Calculated properties

At the OFR2 level, SrZnInCdGa [C2] shows a volume of the conventional unit cell (Z = 2) of 230.5 Å³ and a volume per atom of 23.05 Å³.
At the optB86b-vdW level, Ti3HfSi2Ge2 [Pm] shows a volume of the unit cell of 128.3 Å³ and a number of formula units Z of 1.
According to PET-MAD-S 1.6 (machine-learned potential), TiNb5C3N3 [Cm] has a unit cell volume of 262.5 Å³ and a number of formula units Z of 2.
At the r2SCAN level, Pt2MnLi2 [P-1] shows a unit cell volume (10 atoms) of 142.6 Å³ and a volume per atom of 14.26 Å³.
According to r2SCAN, ScLa4Mg3 [P4/mmm] has a volume of the conventional unit cell (Z = 1) of 251.6 Å³ and a volume per atom of 31.45 Å³.
At the HSE06+D3 level, GeS2 [P21/c] shows a cell volume V (Z = 4) of 278.4 Å³.
At the HSE06 level, Al2PtRu2Ti [Cmmm] shows a cell volume (12 atoms) of 165.3 Å³.
At the HSE06 level, K2Cs2OBr2 [I4/mmm] shows a unit-cell volume of 513.9 Å³ and a number of formula units Z of 2.
At the r²SCAN+rVV10 level, lithium triborate [I-42d] shows a unit-cell volume of 916.6 Å³ and a number of formula units Z of 8.
According to r2SCAN, YCo2B2C [I4/mmm] has a cell volume V of 128.8 Å³ and a number of formula units Z of 2.
According to r2SCAN, MnBa2S4 [Fmmm] (remark: not the ground state) has a conventional cell volume (Z = 4) of 693.0 Å³.
According to PET-MAD-S 1.6 (machine-learned potential), PdAu3Sn2 [C2/m] has a unit cell volume (24 atoms) of 490.7 Å³ and a volume per atom of 20.44 Å³.
At the r²SCAN+rVV10 level, Nb3SnS5Se3 [P3m1] shows a conventional cell volume of 258.0 Å³ and a number of atoms in the cell of 12.
At the r²SCAN+D3(BJ) level, antimony trifluoride [Ama2] shows a unit cell volume of 254.0 Å³ and a number of formula units Z of 4.
At the r2SCAN level, Al2Ga2Te5Se [P1] shows a unit cell volume (10 atoms) of 316.0 Å³ and a volume per atom of 31.60 Å³.
According to PBE, CoCu3 [Fm-3m] has a conventional cell volume of 188.8 Å³ and a number of formula units Z of 4.
According to CHGNet 0.3.0 (machine-learned potential), Sr3MoO6 [P21/c] has a volume of the unit cell of 304.6 Å³, a number of formula units Z of 2 and a volume per atom of 15.23 Å³.
According to PBE, Ni3TaTi2Ge3 [Amm2] has a cell volume (Z = 2) of 256.2 Å³.
At the r²SCAN+rVV10 level, Ti4Sr3BaO12 [P4/mmm] shows a conventional cell volume (20 atoms) of 240.8 Å³.
According to r2SCAN, Al5Hf [Cmmm] has a cell volume V (12 atoms) of 200.0 Å³.
According to r2SCAN, Al2AgCuTe4 [P1] has a unit cell volume of 466.7 Å³, a number of atoms in the cell of 16 and a volume per atom of 29.17 Å³.
At the r2SCAN level, AlCuNa2Sb2 [P-4m2] shows a cell volume of 140.3 Å³ and a number of formula units Z of 1.
At the r2SCAN level, Ta4Si [P2/c] shows a volume of the conventional unit cell (80 atoms) of 1374 Å³.
According to r2SCAN, Ru2MgSc3 [P4/mmm] has a unit cell volume of 113.3 Å³ and a number of atoms in the cell of 6.
At the r2SCAN level, KMnCl3 [Pnma] shows a unit-cell volume (20 atoms) of 489.0 Å³.
At the HSE06 level, ordered Sn0.2Ge0.8 [R3m] shows a unit cell volume (hexagonal axes, 30 atoms) of 759.1 Å³.
According to r²SCAN+D4, Ti3Se2S4 [P3m1] has a cell volume (9 atoms) of 183.9 Å³ and a volume per atom of 20.43 Å³.
According to SevenNet-0 (machine-learned potential), Ni3Mn [P-6m2] has a conventional cell volume (4 atoms) of 42.80 Å³.
According to LDA, Sn2CdS3 [I4/mmm] has a conventional cell volume of 265.4 Å³ and a number of atoms in the cell of 12.
According to r2SCAN, AlRbSbH [R3m] has a cell volume V (hexagonal axes) of 331.4 Å³ and a number of atoms in the cell of 12.
At the OFR2 level, Pb4MgSe2Te3 [R3m] shows a volume of the unit cell (hexagonal axes) of 1172 Å³ and a number of formula units Z of 3.
At the r2SCAN level, Ag3CrTi3S8 [R-3m] shows a cell volume (hexagonal axes) of 837.9 Å³ and a number of formula units Z of 3.